Compound & Symmetry & observed & Method & Result \\
\hline
hexagonal (NH$_4$)$_2$SiF$_6$ & P6$_3$mc, no. 186 & (NH4)2SiF6 (Fm-3m): formation enthalpy = -629.7 kcal/mol (298 K) & r²SCAN+rVV10 & heat of formation -1.77 eV atom⁻¹ \\
tetragonal CuGaSnSe$_4$ & I-4, no. 82 & CuGaSnSe4 (tetragonal): density = 5.49 g/cm³ (directly measured) & r²SCAN & crystallographic density D$_x$ 5.36 g/cm^3; formation energy ΔE$_{cp}$ relative to the most competing phases 7 meV atom⁻¹; cohesive energy E$_c$ 3.38 eV atom⁻¹ \\